DFT results

Mg<sub>2</sub>GeS<sub>4</sub> (space group Fd-3m, #227) by SevenNet-0+D3(BJ) (machine-learned potential) → volume of the unit cell (56 atoms) 1080 Å³
Na<sub>3</sub>NbO<sub>8</sub> (space group I-42m, #121) by MACE-MPA-0 (machine-learned potential) → volume of the unit cell 324.3 Å³, number of atoms in the cell 24, volume per atom 13.51 Å³
Sc<sub>3</sub>InAl<sub>4</sub>N<sub>8</sub> (space group R-3m, #166) by PBE → volume of the unit cell (hexagonal axes) 488.3 Å³, number of formula units Z 3, volume per atom 10.17 Å³
Cs2BaV4O12 (space group P4/mmm) by PBE+U → volume of the unit cell 392.5 Å³, number of atoms in the cell 19, volume per atom 20.66 Å³